When CoH2F4(HF2) (P-1) is calculated with r²SCAN+U, the cell volume V (20 atoms) is 245.4 Å³.

We ran MS2 on CuAl3P2Te2 (P-4m2) and found that its unit cell volume (Z = 1) is 187.0 Å³.

When Hf₂Ta₃O₁₀ (C2/m, monoclinic) is calculated with PBEsol, the conventional cell volume (30 atoms) is 308.2 Å³.

When K₅PaTe₅ (C2/m, monoclinic) is calculated with r²SCAN+rVV10, the volume of the unit cell is 927.7 Å³ and the number of formula units Z is 2.

When Cs₂KRbS₂ (P4̄m2, tetragonal) is calculated with HSE06, the volume of the conventional unit cell is 248.5 Å³ and the number of atoms in the cell is 6.

When K5NaSb2O8 (P2) is calculated with MACE-MPA-0+D3(BJ) (machine-learned potential), the conventional cell volume is 257.1 Å³ and the number of formula units Z is 1.

When ZrTiZn₂Si₄ (P4mm, tetragonal) is calculated with HSE06, the cell volume is 120.3 Å³ and the number of atoms in the cell is 8.

When CoCuAl₆ (P6̄m2, hexagonal) is calculated with PBEsol, the cell volume (8 atoms) is 115.8 Å³ and the volume per atom is 14.47 Å³.

When NaNCO (R3m, rhombohedral) is calculated with r2SCAN, the unit cell volume (hexagonal axes, Z = 3) is 165.5 Å³.

We ran r2SCAN on Mn₂Ir₂Al (P4/mmm, tetragonal) and found that its conventional cell volume is 139.5 Å³ and its number of formula units Z is 2.

We ran SevenNet-0 (machine-learned potential) on Lu₃O₈ (P6̄2m, hexagonal) and found that its unit cell volume (Z = 1) is 174.4 Å³.

We ran r2SCAN on NaCd₂F₅ (C2/c, monoclinic) and found that its unit cell volume is 455.7 Å³ and its number of atoms in the cell is 32.